Computed values

[r²SCAN+U+rVV10] CsTlMnCl4 (P21/m): ⟨μ_spin(Mn)⟩ including induced moments = 5 μB
[r²SCAN+rVV10] triclinic AuPd2AgF8 (P-1): ⟨μ_spin(Ag)⟩ including induced moments = 1 μB, ⟨μ_spin(Au)⟩ including induced moments = 1 μB
[r2SCAN] tetragonal ZnPtTi2 (I4/mmm): ⟨μ_spin(Ti)⟩ including induced moments = 0.83 μB
[r²SCAN+rVV10] monoclinic TcK2I2Cl4 (C2/m): ⟨μ_spin(Tc)⟩ including induced moments = 3 μB
[r²SCAN+rVV10] triclinic C22H32CoN2O10 (P1): ⟨μ_spin(Co)⟩ including induced moments = 3 μB
[r2SCAN] Fe2AlSi (P4/mmm): ⟨μ_spin(Fe)⟩ including induced moments = 0.18 μB
[r2SCAN] tetragonal RuNiSrAs2 (I-4m2): ⟨μ_spin(Ni)⟩ including induced moments = 0.49 μB
[r2SCAN] cubic Co4VZr (F-43m): ⟨μ_spin(V)⟩ including induced moments = 2 μB, ⟨μ_spin(Co)⟩ including induced moments = 1.29 μB
[r²SCAN+U] spinel Fe2MgO4: ⟨μ_spin(Fe)⟩ including induced moments = 5 μB
[r²SCAN+U] KMnF6 (P-1): ⟨μ_spin(Mn)⟩ including induced moments = 2 μB
[r²SCAN+U] triclinic VSc2MgO6 (P1): ⟨μ_spin(V)⟩ including induced moments = 1 μB
[r²SCAN+U] perovskite NiKF3: ⟨μ_spin(Ni)⟩ including induced moments = 2 μB
[r²SCAN+rVV10] orthorhombic MgGdRbSe3 (Cmcm): ⟨μ_spin(Gd)⟩ including induced moments = 7 μB
[r²SCAN+U] Na2Mn(SeO4)2·2H2O (P21/c): ⟨μ_spin(Mn)⟩ including induced moments = 5 μB
[r2SCAN] TlPdF6 (P-1): ⟨μ_spin(Pd)⟩ including induced moments = 1 μB
[r2SCAN] tetragonal MnMg3O4 (I4/mmm): ⟨μ_spin(Mn)⟩ including induced moments = 4.92 μB
[r²SCAN+U+rVV10] monoclinic NiCl2·2H2O (C2/m): ⟨μ_spin(Ni)⟩ including induced moments = 2 μB
[r²SCAN+U] rhombohedral W3MnK2O12 (R-3m): ⟨μ_spin(Mn)⟩ including induced moments = 3 μB
[r2SCAN] tetragonal AlZnCo2 (P4/mmm) (remark: The state that began with all its spins parallel has lost its moments, and lies 13 meV per spin above this order in r2SCAN, which is far less than parallel spins do in the model. So its spins don't follow the model, and none of these values can be relied on): ⟨μ_spin(Co)⟩ including induced moments = 0.61 μB
[r²SCAN+U] orthorhombic GaMnCsF6 (Imma): ⟨μ_spin(Mn)⟩ including induced moments = 5 μB
[r2SCAN] RaLa2Mn2O7 (I4/mmm): ⟨μ_spin(Mn)⟩ including induced moments = 3.99 μB
[r2SCAN] Cd2Ru2O7 (Fd-3m): ⟨μ_spin(Ru)⟩ including induced moments = 2.48 μB
[r2SCAN] cubic Ni4MgCu3O12 (Im-3): ⟨μ_spin(Ni)⟩ including induced moments = 0.75 μB
[r²SCAN+U] cubic ScFeF6 (Fm-3m): ⟨μ_spin(Fe)⟩ including induced moments = 5 μB
[r2SCAN] V2CrRh (P4/mmm): ⟨μ_spin(V)⟩ including induced moments = 1.59 μB, ⟨μ_spin(Cr)⟩ including induced moments = 2.11 μB
[r²SCAN+U] LiSr3MoO6 (C2/c): ⟨μ_spin(Mo)⟩ including induced moments = 1 μB
[r2SCAN] BaMg2MnSe4 (Cmcm): ⟨μ_spin(Mn)⟩ including induced moments = 4.89 μB
[r²SCAN+U] Sr2FeAs2O6 (C2/m): ⟨μ_spin(Fe)⟩ including induced moments = 4 μB
[r2SCAN] spinel Cr2MgO4: ⟨μ_spin(Cr)⟩ including induced moments = 2.93 μB
[r2SCAN] rhombohedral AlFeMnMoV (R3m): ⟨μ_spin(V)⟩ including induced moments = 1.03 μB, ⟨μ_spin(Mn)⟩ including induced moments = 2.88 μB, ⟨μ_spin(Fe)⟩ including induced moments = 2.45 μB
[r²SCAN+U] MnPtTeO6 (P-31c): ⟨μ_spin(Mn)⟩ including induced moments = 5 μB
[r²SCAN+U] tetragonal MnKF3 (I4/mcm): ⟨μ_spin(Mn)⟩ including induced moments = 5 μB